DFT results

ordered Ba0.5Sr0.5 (space group Fd-3m) was studied in PBEsol (remark: doubtful: two programs disagree under PBEsol), where its bulk resistivity at room temperature equals 82.2 μΩ-cm.